Calculated properties

compound; symmetry; theory; remark; result
Sc3PdGa2; P4/mmm; PBEsol; -; "unit-cell volume 107.5 Å³; number of formula units Z 1"
AuNa₅Cl₄; C2/m; r2SCAN; -; "unit-cell volume 454.9 Å³; number of formula units Z 2; volume per atom 22.75 Å³"
Ta₂NaTe₄; C2/m; r²SCAN+rVV10; -; unit cell volume (14 atoms) 375.3 Å³
Sn₃Cu₃Ag; I4mm; HSE06; -; cell volume (14 atoms) 266.3 Å³
rock-salt CsF; Fm-3m; PET-OMat-S+D3(BJ) (machine-learned potential); -; "unit cell volume 221.3 Å³; number of atoms in the cell 8"
W₃S₅Te; Cm; GFN1-xTB (tight binding); doubtful: it relaxed to a cell whose proportions differ from the given one's by over 8%; "unit-cell volume 315.6 Å³; number of formula units Z 2"
CuZnSSe; P3m1; PBE; -; conventional cell volume (Z = 1) 82.27 Å³
Ca2Tc2CP2; C2/m; r2SCAN; -; "unit cell volume 247.2 Å³; number of atoms in the cell 14"
Ba3WInP4; P-1; r2SCAN; -; "unit cell volume 522.2 Å³; number of formula units Z 2"
CaSrNI; P-3m1; AM05; -; "volume of the unit cell 195.4 Å³; number of formula units Z 2"
PrBO3; Pnma; r2SCAN; -; "unit cell volume 240.6 Å³; number of formula units Z 4; volume per atom 12.03 Å³"
ordered ZnSiP₁.₅Sb₀.₅; C2; r2SCAN; -; unit cell volume (16 atoms) 332.7 Å³
BiSbSe₃; Pnma; HSE06+D3; -; "unit cell volume 520.6 Å³; number of formula units Z 4"
FePrO₄; P2₁/c; r2SCAN; -; unit cell volume (Z = 4) 278.6 Å³
FeAgBrCl₃; P1; r²SCAN+U+rVV10; -; "conventional cell volume 164.9 Å³; number of atoms in the cell 6; volume per atom 27.49 Å³"
SnAl₂GeO₇; Cm; MACE-MPA-0 (machine-learned potential); -; "cell volume 261.4 Å³; number of atoms in the cell 22"
Cu₂PdHf₂; P4/mbm; r2SCAN; -; cell volume (10 atoms) 162.2 Å³
K2O2; Cmce; r²SCAN+rVV10; -; "unit cell volume 294.6 Å³; number of formula units Z 4"
Au₂InAsS₄; P1; PET-OMat-S+D3(BJ) (machine-learned potential); -; "unit cell volume 189.9 Å³; number of atoms in the cell 8"
AuBa₂As; R-3m; PET-OMat-S (machine-learned potential); -; "volume of the unit cell (hexagonal axes) 471.8 Å³; number of atoms in the cell 12"
Bi2CoSnO6; C2/c; r²SCAN+U+rVV10; -; "unit cell volume (Z = 4) 531.2 Å³; volume per atom 13.28 Å³"
beta-tin nitride; -; r2SCAN; -; "cell volume 233.1 Å³; number of atoms in the cell 14; volume per atom 16.65 Å³"
LuGdO₃; R3c; r2SCAN; -; "unit cell volume (hexagonal axes) 429.9 Å³; number of formula units Z 6"
cesium strontium bromide; P1; PET-OMat-S (machine-learned potential); -; "unit cell volume 220.4 Å³; number of formula units Z 1; volume per atom 44.07 Å³"